Formula	Space group	Theory	Contrast for dense lines and spaces on the mask [%]	two-pitch best-focus delta of the mask [nm]
cubic PmMgIn₂	Fm3̄m	Meep, on r²SCAN+rVV10	93.8	17.6